{"compound": "MnCo2Sn", "space_group": "Fm-3m", "method": "PET-OMat-S (machine-learned potential)", "volume of the unit cell [Å³]": 214.7, "number of atoms in the cell": 16, "volume per atom [Å³]": 13.42}
{"compound": "ordered In0.75Ga0.25P", "space_group": "Cmmm", "method": "r2SCAN", "unit cell volume (16 atoms) [Å³]": 316.4}
{"compound": "Ti3Co3GeSi2", "space_group": "P-6", "method": "LDA", "cell volume V [Å³]": 112.3, "number of atoms in the cell": 9}
{"compound": "SnHfO3", "space_group": "R3m", "method": "SevenNet-0 (machine-learned potential)", "unit cell volume (hexagonal axes, 15 atoms) [Å³]": 219.6}